dielectric-dependent PBE0 run on Al0.7Ta0.3O1.8/SiGe3 heterojunction (remark: a learned potential made the glass; this method failed its lab check) finished: computed insulator gap = 6.644 eV
r2SCAN run on Cu5NiPt4 [C2/m, no. 12] finished: computed band gap = 0.00 eV
HSE06 + spin-orbit coupling run on Ga2SrTe4 [Cccm, no. 66], p-type carriers finished: highest power factor over relaxation time (300 K) = 5.3 ×10¹⁰ W/(m K² s), highest power factor over relaxation time (600 K) = 16 ×10¹⁰ W/(m K² s), highest power factor over relaxation time (900 K) = 29 ×10¹⁰ W/(m K² s)
r²SCAN+rVV10 run on TaOCl2 [C2/m, no. 12] finished: energy above hull = 0.0 meV/atom, cohesive energy = 5.61 eV/atom, density = 5.59 g/cm³, formation energy with spin-orbit coupling = -2.155 eV/atom [experimental value: TaOCl2 (phase not stated): formation enthalpy -188 kcal/mol (298 K)]
r2SCAN run on Sr3Al2N4 [Pnna] finished: elastic constant (C44) = 33.6 GPa, elastic constant (C55) = 48.6 GPa, elastic constant (C66) = 41.0 GPa
LDA run on wurtzite Si0.5Ge0.5 [P63mc, no. 186] finished: volume = 20.7 Å³ per atom
r2SCAN run on TiSrSi2O7 [C2, no. 5] finished: formation energy = -3.17 eV per atom
r2SCAN run on NdRbF4 [Pnma, no. 62] (remark: 4f levels left out) finished: energy above hull = 0.0 meV/atom, density = 5.28 g/cm³
HSE06 run on melt-quenched amorphous Zr0.3333O0.6667, H atom occupying an O site (HO) (remark: this method failed its lab check; a learned potential made the glass; the carrier often lies away from the defect) finished: standard deviation over sites of the transition level above valence band (+1/-1) = 0.16 eV
r²SCAN + spin-orbit coupling run on InS [P-6m2, no. 187], conduction electrons finished: highest power factor over relaxation time (300 K) = 1.7 ×10¹⁰ W/(m K² s)
r²SCAN+rVV10 run on SiAsSe [Pnna], at 600 K finished: frequency below which heat is carried (50%) = 40 cm-1, frequency below which heat is carried (90%) = 123 cm-1
a photovoltaic cell's simulation (drift-diffusion, with HSE06's gap and AMSET on r²SCAN's bands) run on ordered Mg0.4Cd0.6Te0.2S0.8 [P21, no. 4], light: lamp, lifetime: 1, gap: HSE06, bands: semilocal finished: cell efficiency under the lamp = 2.6 %, open-circuit voltage under the lamp = 1.57 V, short-circuit current per watt under the lamp = 21 mA/W, fill factor under the lamp = 80 %
r2SCAN run on pyrochlore Sn2Eu2O7 finished: mean on site force constant (Eu) = 190 N/m, mean on site force constant (Sn) = 424 N/m, mean on site force constant (O) = 194 N/m
r2SCAN run on Cs2RbGaF6 [Fm-3m], neutral Rb vacancy, 40-atom cell finished: net spin moment of the cell = 1 μB, largest spin moment on one atom = 0.071 μB
r²SCAN shifted to the HSE06 gap run on CuBa2F6 [Cmce, no. 64] finished: refractive index at 589 nm (along a) = 1.55, refractive index at 589 nm (along b) = 1.59, refractive index at 589 nm (along c) = 1.58
r2SCAN run on In3Ba2Ge [Cm, no. 8] finished: elastic constant (C44) = 25.1 GPa, elastic constant (C55) = 19.2 GPa, elastic constant (C66) = 20.1 GPa, elastic constant (C15) = -8.6 GPa, elastic constant (C25) = 8.3 GPa, elastic constant (C35) = -4.3 GPa
r2SCAN run on Am3CmZr4O14 [R-3m, no. 166] finished: effective density of valence states at 300 K = 4.4e+20 per cm³, distance to the next valence band of its spin = 0.00 eV, distance to the valence top of the other spin = 1.36 eV
r2SCAN run on Mg24Ho5 [I-43m, no. 217] finished: interband ε2 (3 eV) = 8.2, interband ε2 (5 eV) = 2.7
r2SCAN run on Mg6YCa2 [P6/mmm, no. 191] (remark: metallic, and in good metals electrons carry most of the heat) finished: bulk over shear modulus = 1.60, longitudinal sound speed = 5.34 km/s, transverse sound speed = 3.11 km/s, mean sound speed = 3.45 km/s, Debye temperature = 338 K, minimum lattice thermal conductivity = 0.70 W/(m K)
r²SCAN + spin-orbit coupling run on Co2B [I4/mcm] finished: orbital moments (spins along a, Co) = 0.044 μB
MACE-MPA-0 (machine-learned potential) run on Al6CuAgNi2 [P3m1, no. 156], shear strain of +4.5% between the [0001] and [11-20] directions finished: energy relative to the unstrained cell = 5.650 meV/atom, shear stress = 2.665 GPa
PBEsol+DMFT run on CoMo15 [Pm-3m, no. 221] finished: largest lasting moment of a d shell in the paramagnet = 0.890 μB, largest instantaneous moment of a d shell = 1.756 μB
r²SCAN+U run on Ga2FeO4 [I41/amd, no. 141] finished: bulk over shear modulus = 2.72, longitudinal sound speed = 7.00 km/s, transverse sound speed = 3.48 km/s, mean sound speed = 3.90 km/s, Debye temperature = 529 K, minimum lattice thermal conductivity = 1.6 W/(m K)
HSE06 run on YLaK2O4 [P2/m, no. 10], shear strain of +1.12% between the [010] and [001] directions finished: computed smallest direct gap = 5.081 eV